DFT results

According to r2SCAN, Y2PtSn4 (Amm2) has a Sn 5p orbital occupancy per atom of 2.8 and a Sn 5p-band center vs. EF (occupied states) of -3.09 eV.
According to HISS+SOC, BaZn4GeSi2 (P4/mmm) has a calculated electronic band gap of 0.00 eV.
According to r2SCAN+rVV10, hexagonal K6InTe4Cl (P63mc) (remark: without LO-TO splitting) has a highest Γ-point phonon frequency of 184 cm^-1.
At the r2SCAN+rVV10 level, a tetragonal zirconium gallium phosphide Zr4GaP(332) slab (P4/mcc) shows an electron work function of 4.01 eV.
According to r2SCAN+rVV10, tetragonal Ga2Se2S (I41md) (600 K) has a frequency below which phonons contribute 50% of κL in 100 nm grains of 35 cm^-1 and a frequency below which phonons contribute 90% of κL in 100 nm grains of 150 cm^-1.
According to r2SCAN with HSE06 band edges, Nb3Rh on amorphous ZrO2 (remark: a learned potential made the glass; doubtful) has a φBp of 3.92 eV.
At the r2SCAN level, orthorhombic calcium bismuth tantalum oxide CaBi2TaO8 (Cmmm) shows an O 2p orbital occupancy per atom of 5.0 and an O 2p-band center vs. EF (occupied states) of -3.47 eV.
According to HSE06, trigonal strontium manganese antimonide SrMn2Sb2 (P-3m1) (remark: not the ground state; doubtful: it relaxed to a cell whose proportions differ from the given one's by over 8%) has a total magnetic moment per atom of 2.00 μB/atom.
At the PET-OMat-S (machine-learned potential) level, triclinic MgY2Zn2Cd2 intermetallic (P-1) (P-1 ordering, 43% unlike pairs) shows a ΔEf of -0.29 eV per atom.
According to r2SCAN+U, MnTiO(PO4) (C2/c) has a bulk modulus K of 145 GPa.
At the r2SCAN level, tetragonal Cs2K2OI2 (I4/mmm) shows a wavenumber of the lowest-lying optical phonon at the Brillouin zone centre (negative if imaginary) of 31.67 cm^-1.
At the PET-MAD-S 1.6 (machine-learned potential) level, In2AlGaN2As2 (Pm) (1 + 1 superlattice) shows a volume per atom of 18.9 A^3/atom.
At the r2SCAN level, tetragonal CrPd9Au2 intermetallic (P4/mmm) shows a rigidity modulus of 48.7 GPa, a Young's modulus of 134 GPa, a Poisson ratio of 0.37, a volumetric mass density of 12.7 g/cm³, a bulk modulus −V(∂P/∂V) of 174 GPa and an elastic anisotropy index Aᵁ of 1.1.
At the r2SCAN+U level, orthorhombic copper protactinium fluoride Cu2PaF8 (Fmm2) shows an E_hull of 32 meV atom⁻¹, a volumetric mass density of 5.96 g/cm³ and a formation enthalpy with spin-orbit coupling of -2.953 eV per atom.
At the r2SCAN + spin-orbit coupling level, As2TeSe2 (C2/m) (remark: The undoped crystal's own electrons and holes change the coefficient by 10 μV/K or more up to 10¹⁸ per cm³ at 600 K and up to 10¹⁹ at 900 K, and the second set's often at heavier doping and lower temperature too. Those values, of which some even have their sign reversed, hang on the gap, and on giving electrons and holes the same relaxation time. r2SCAN usually makes a gap too narrow. HSE06 gives these bands a gap of 0.91 eV) shows an intrinsic S at 600 K of -371 μV/K and an intrinsic S at 900 K of -278 μV/K.
At the r2SCAN level, monoclinic MnFeCo4Ni8 intermetallic (Cm) shows a ΔEf of 0.01 eV per atom.
At the r2SCAN level, tetragonal Ti3Ag intermetallic (P4/nmm) shows a CIELAB lightness of 80, an a* coordinate in CIELAB color space of 2, a CIELAB b* of 4 and a chroma C* of 4.
At the r2SCAN+rVV10 and r2SCAN level, orthorhombic MoP2O8 (P21212) shows a largest thickness-shear coupling k² of 0.1 %, a maximum clamped-film piezoelectric constant e31,f of 0.06 C/m2 and a maximum piezoelectric energy-harvesting figure of merit (FOM) of 0.05 GPa.
At the HSE06 level, trigonal CaGe4O9 (P321) shows a calculated minimum direct energy gap of 5.19 eV, a calculated fundamental gap including spin–orbit effects of 5.13 eV, a volumetric mass density of 4.57 g/cm³ and a decomposition energy ΔEd (compound minus competing phases) of 49 meV atom⁻¹. In the lab, CaGe4O9 (hexagonal) shows a density of 4.61 g/cm³.
At the PBE0 level, monoclinic aluminum tribromide (AlBr3) (P21/c) (remark: it relaxed far from the starting structure) shows a calculated electronic band gap of 6.37 eV.
At the r2SCAN+rVV10 level, tetragonal Cs2TcICl5 (I4mm) shows a Cl 3p orbital occupancy per atom of 5.5 and a mean energy of the filled chlorine 3p states measured from the valence band edge of -2.31 eV.
According to HSE06, a monoclinic ordered In0.8Al0.2N(010) slab (Cm) (6.9 Å slab) has a mean nearest-neighbour (NN) spacing of 1.991 angstrom, a z_max − z_min of the slab's atomic positions of 5.368 angstrom and a shortest interatomic contact of 1.792 angstrom.
At the r2SCAN level, 4H-SiC(000-1) covered by TiH2 shows an interfacial energy γ of 0.86 J/m².
According to r2SCAN with HSE06 band edges, Li_i in cubic scandium carbide Sc4C3 (I-43d) (growth conditions most conducive to defect formation) has a defect formation energy of the +1 charge state for EF at the valence band edge of 2.59 eV, a defect formation energy of the 0 charge state for EF at the valence band edge of 3.60 eV and a defect formation energy of the -1 charge state for EF at the valence band edge of 5.38 eV.
According to RPBE, NdZn11 (I41/amd) (remark: relaxed again to a volume 8% larger than its try's) has an energy of hydrogen adsorption with the revised Perdew–Burke–Ernzerhof (RPBE) functional of -0.004 eV, an adsorption energy of CO calculated with the RPBE functional of -0.55 eV and an energy of adsorption of H minus that of CO using the Hammer–Hansen–Nørskov revised PBE (RPBE) functional of 0.55 eV.
At the r2SCAN level, monoclinic tantalum selenide Ta2Se3 (P21/m) (+1% uniaxial strain parallel to [100]) shows a volume per atom of 20.5 A^3/atom.
At the r2SCAN+rVV10 with dielectric-dependent hybrid r2SCAN band edges level, a ZnSe(110) (F-43m)/Ge(110) (Fd-3m) heterostructure, lattice match 2 (remark: this method missed its lab check) shows a valence band lineup (ZnSe measured from Ge) of -1.79 eV and a conduction band lineup (ZnSe measured from Ge) of 0.35 eV. Experimentally, the interface of Ge with ZnSe has a valence band offset of 1.52 eV (Ge's edge is the higher) and a conduction band offset of 0.51 eV (in size, average value, amorphous and crystalline Ge, photoemission).
At the r2SCAN+U+rVV10 level, a monoclinic cesium titanium bromide CsTiBr3(010) slab (C2/m) (a half-occupied layer of Br termination above CsTiBr) shows a perpendicular relaxation of the outermost bromine atoms away from the slab's central plane of -0.05 angstrom.
At the HSE06 level, rhombohedral cesium rubidium plutonium fluoride Cs2RbPu3F12 (R-3m) shows a calculated electronic band gap of 3.11 eV.
According to r2SCAN, ScPd2Sb (Fm-3m) has a plasma frequency of 3.47 eV, a r.m.s. Fermi speed of 5.06 ×10⁵ m/s and a ρλ of 21.9 ×10⁻¹⁶ Ω m².
At the MACE-MPA-0 (machine-learned potential) level, tetragonal barium titanium sulfide Ba3Ti2S6 (I4/mmm) (under biaxial strain of +1% in the (001) plane) shows a wavenumber of the lowest-lying optical phonon at the Brillouin zone centre (negative if imaginary) of 42.03 cm^-1.
According to r2SCAN, NiGeO4 (Cmmm) has a volume per atom of 9.0 A^3/atom.